Calculated properties

With DFT (PBE), we obtain for MgZn₄S₅ (R3m, no. 160) a unit cell volume (hexagonal axes) of 622.2 Å³ and a number of formula units Z of 3.

Calculations on Na₂AsInTe₄ (P2/m, no. 10) with DFT (PBEsol) yield a unit cell volume (8 atoms) of 229.7 Å³.

With r2SCAN meta-GGA, we obtain for NbMo (Cmm2) a unit cell volume (12 atoms) of 200.5 Å³.

With r²SCAN+rVV10, we obtain for Y₂C (Fd-3m, no. 227) a unit cell volume of 1095 Å³ and a number of formula units Z of 16.

With PET-OMat-S (machine-learned potential), we obtain for MgGeAs₂ (Pna2₁, no. 33) a unit cell volume (16 atoms) of 410.3 Å³.

Calculations on Sc₆Zn₅Si (Cmmm, no. 65) with MACE-MPA-0 (machine-learned potential) yield a unit cell volume of 439.4 Å³ and a number of formula units Z of 2.

With r2SCAN meta-GGA, we obtain for Ti₃Pb (I4/mmm, no. 139) a unit cell volume (8 atoms) of 148.3 Å³ and a volume per atom of 18.53 Å³.

Calculations on Ta₂PtCu (P4/mmm, no. 123) with EAM (force field) (remark: doubtful: it relaxed to a cell whose proportions differ from the given one's by over 8%) yield a unit cell volume (4 atoms) of 63.57 Å³.